Calculated properties

monoclinic CaP3 (C2/m) | r2SCAN shifted to the HSE06 gap | n(0) 3.20 | optical dielectric constant 10.3 | refractive index at a wavelength of 589 nm 3.87 | long-wavelength birefringence 0.209 | 589 nm birefringence 0.637 | direct absorption onset at α = 1 μm⁻¹ 1.33 eV
β-Cu5O2(SeO3)2Cl2 | r2SCAN shifted to the HSE06 gap | n(0) 2.09 | optical dielectric constant 4.39 | refractive index at a wavelength of 589 nm 2.21 | long-wavelength birefringence 0.097 | 589 nm birefringence 0.124 | νd 10
orthorhombic Y3WO7 (C222_1) | r2SCAN+U shifted to the HSE06 gap | n(0) 2.14 | optical dielectric constant 4.56 | refractive index at a wavelength of 589 nm 2.25 | long-wavelength birefringence 0.068 | 589 nm birefringence 0.063 | direct absorption onset at α = 1 μm⁻¹ 2.04 eV
Rb5ScO4 (Pmmn) | r2SCAN shifted to the HSE06 gap | n(0) 1.69 | optical dielectric constant 2.87 | refractive index at a wavelength of 589 nm 1.73 | long-wavelength birefringence 0.024 | 589 nm birefringence 0.028 | νd 27
KClO3 phase II | r2SCAN shifted to the HSE06 gap | n(0) 1.61 | optical dielectric constant 2.58 | refractive index at a wavelength of 589 nm 1.62 | long-wavelength birefringence 0.169 | 589 nm birefringence 0.178 | νd 56; vs measured: KClO3 (P21/m): size of the birefringence 0.115 (at 589 nm); KClO3 (monoclinic, P21/m): refractive index 1.409 (at 589 nm, lower of two listed indices)
rhombohedral Rb3TaPoSe3 (R3m) | r2SCAN+rVV10 shifted to the HSE06 gap | n(0) 2.18 | optical dielectric constant 4.75 | refractive index at a wavelength of 589 nm 2.38 | long-wavelength birefringence 0.041 | 589 nm birefringence 0.091 | νd 5.8
cubic Na6PbI8 (Fm-3m) | r2SCAN+rVV10 shifted to the HSE06 gap | n(0) 1.99 | optical dielectric constant 3.95 | refractive index at a wavelength of 589 nm 2.07 | νd 17 | direct absorption onset at α = 1 μm⁻¹ 4.16 eV | computed onset–gap separation (E_onset − E_gap) 0.22 eV
KNaTiBr6 (P312) | r2SCAN+rVV10 shifted to the HSE06 gap | n(0) 1.95 | optical dielectric constant 3.79 | refractive index at a wavelength of 589 nm 2.11 | long-wavelength birefringence 0.017 | 589 nm birefringence 0.040 | νd 5.5
monoclinic MgV2Se4 (C2/m) | r2SCAN shifted to the HSE06 gap | n(0) 3.16 | optical dielectric constant 9.98 | refractive index at a wavelength of 589 nm 3.51 | long-wavelength birefringence 0.470 | 589 nm birefringence 1.379 | direct absorption onset at α = 1 μm⁻¹ 1.46 eV
rhombohedral YHO (R-3m) | r2SCAN shifted to the HSE06 gap | n(0) 2.02 | optical dielectric constant 4.07 | refractive index at a wavelength of 589 nm 2.07 | long-wavelength birefringence 0.049 | 589 nm birefringence 0.055 | νd 29
tetragonal Cs2InSn2Br7 (I4/mmm) | r2SCAN+rVV10 shifted to the HSE06 gap | n(0) 2.28 | optical dielectric constant 5.22 | refractive index at a wavelength of 589 nm 2.55 | long-wavelength birefringence 0.221 | 589 nm birefringence 0.301 | direct absorption onset at α = 1 μm⁻¹ 1.43 eV
triclinic C22H32Na2O16 (P-1) | r2SCAN+rVV10 shifted to the HSE06 gap | n(0) 1.67 | optical dielectric constant 2.78 | refractive index at a wavelength of 589 nm 1.70 | long-wavelength birefringence 0.190 | 589 nm birefringence 0.213 | νd 24
tetragonal Ba2OSe (P4/nmm) | r2SCAN+rVV10 shifted to the HSE06 gap | n(0) 2.11 | optical dielectric constant 4.45 | refractive index at a wavelength of 589 nm 2.20 | long-wavelength birefringence 0.030 | 589 nm birefringence 0.048 | νd 15
Ba2YTaO6 (I4/m) | r2SCAN shifted to the HSE06 gap | n(0) 2.01 | optical dielectric constant 4.04 | refractive index at a wavelength of 589 nm 2.05 | long-wavelength birefringence 0.007 | 589 nm birefringence 0.008 | νd 37
half-Heusler HfRhAs (F-43m) | r2SCAN shifted to the HSE06 gap | n(0) 3.87 | optical dielectric constant 15.0 | refractive index at a wavelength of 589 nm 4.33 | direct absorption onset at α = 1 μm⁻¹ 1.04 eV | computed onset–gap separation (E_onset − E_gap) 0.05 eV | direct absorption onset at α = 10 μm⁻¹ 2.19 eV
triclinic C9H14N2O2S2 (P-1) | r2SCAN+rVV10 shifted to the HSE06 gap | n(0) 1.75 | optical dielectric constant 3.06 | refractive index at a wavelength of 589 nm 1.79 | long-wavelength birefringence 0.236 | 589 nm birefringence 0.274 | νd 23
AlBO3 (Pnma) | r2SCAN shifted to the HSE06 gap | n(0) 1.70 | optical dielectric constant 2.88 | refractive index at a wavelength of 589 nm 1.71 | long-wavelength birefringence 0.035 | 589 nm birefringence 0.036 | νd 90
monoclinic C6H5FN2O (P2_1/c) | r2SCAN+rVV10 shifted to the HSE06 gap | n(0) 1.82 | optical dielectric constant 3.30 | refractive index at a wavelength of 589 nm 1.90 | long-wavelength birefringence 0.647 | 589 nm birefringence 0.782 | νd 13
monoclinic CsRbSiSeS2 (C2/m) | r2SCAN+rVV10 shifted to the HSE06 gap | n(0) 1.93 | optical dielectric constant 3.73 | refractive index at a wavelength of 589 nm 1.99 | long-wavelength birefringence 0.118 | 589 nm birefringence 0.143 | νd 22
cubic Fr2BiCuCl6 (Fm-3m) | r2SCAN+rVV10 shifted to the HSE06 gap | n(0) 2.13 | optical dielectric constant 4.55 | refractive index at a wavelength of 589 nm 2.30 | direct absorption onset at α = 1 μm⁻¹ 3.15 eV | computed onset–gap separation (E_onset − E_gap) 1.05 eV | direct absorption onset at α = 10 μm⁻¹ 3.20 eV
Rb2Y2ZrS6 (C2/m) | r2SCAN+rVV10 shifted to the HSE06 gap | n(0) 2.22 | optical dielectric constant 4.91 | refractive index at a wavelength of 589 nm 2.35 | long-wavelength birefringence 0.152 | 589 nm birefringence 0.205 | νd 11
monoclinic Na3SmDy2Se6 (C2/m) | r2SCAN+rVV10 shifted to the HSE06 gap | n(0) 2.38 | optical dielectric constant 5.65 | refractive index at a wavelength of 589 nm 2.54 | long-wavelength birefringence 0.135 | 589 nm birefringence 0.185 | νd 11
AuF (I41/amd) | r2SCAN shifted to the HSE06 gap | n(0) 2.29 | optical dielectric constant 5.26 | refractive index at a wavelength of 589 nm 2.50 | long-wavelength birefringence 0.051 | 589 nm birefringence 0.091 | direct absorption onset at α = 1 μm⁻¹ 2.06 eV
adamite-type Co2(PO4)(OH) | r2SCAN+U shifted to the HSE06 gap | n(0) 1.69 | optical dielectric constant 2.86 | refractive index at a wavelength of 589 nm 1.71 | long-wavelength birefringence 0.012 | 589 nm birefringence 0.014 | νd 49
triclinic C19H13NO (P-1) | r2SCAN+rVV10 shifted to the HSE06 gap | n(0) 1.93 | optical dielectric constant 3.72 | refractive index at a wavelength of 589 nm 2.03 | long-wavelength birefringence 0.412 | 589 nm birefringence 0.518 | νd 10
Rb2CaPaTe4 (P2/m) | r2SCAN+rVV10 shifted to the HSE06 gap | n(0) 2.26 | optical dielectric constant 5.11 | refractive index at a wavelength of 589 nm 2.42 | long-wavelength birefringence 0.124 | 589 nm birefringence 0.208 | direct absorption onset at α = 1 μm⁻¹ 3.22 eV
tetragonal RaCaGe (P4/nmm) | r2SCAN shifted to the HSE06 gap | n(0) 3.80 | optical dielectric constant 14.4 | refractive index at a wavelength of 589 nm 4.59 | long-wavelength birefringence 0.048 | 589 nm birefringence 0.623 | direct absorption onset at α = 1 μm⁻¹ 0.49 eV
rhombohedral ThPuO4 (R-3m) | r2SCAN shifted to the HSE06 gap | n(0) 2.16 | optical dielectric constant 4.65 | refractive index at a wavelength of 589 nm 2.22 | long-wavelength birefringence 0.091 | 589 nm birefringence 0.120 | νd 22
cubic HgF2 (Fm-3m) | r2SCAN shifted to the HSE06 gap + SOC | n(0) 1.78 | optical dielectric constant 3.16 | refractive index at a wavelength of 589 nm 1.82 | direct absorption onset at α = 1 μm⁻¹ 3.33 eV | computed onset–gap separation (E_onset − E_gap) 0.86 eV | direct absorption onset at α = 10 μm⁻¹ 4.55 eV
monoclinic La3CF5 (C2/c) | r2SCAN shifted to the HSE06 gap | n(0) 2.06 | optical dielectric constant 4.25 | refractive index at a wavelength of 589 nm 2.18 | long-wavelength birefringence 0.067 | 589 nm birefringence 0.079 | νd 10
trigonal CaZnVF6 (P-31c) | r2SCAN+U shifted to the HSE06 gap | n(0) 1.49 | optical dielectric constant 2.21 | refractive index at a wavelength of 589 nm 1.50 | long-wavelength birefringence 0.013 | 589 nm birefringence 0.013 | νd 74
monoclinic Rb2TlErF6 (P2_1/c) | r2SCAN shifted to the HSE06 gap | n(0) 1.54 | optical dielectric constant 2.36 | refractive index at a wavelength of 589 nm 1.55 | long-wavelength birefringence 0.003 | 589 nm birefringence 0.004 | νd 48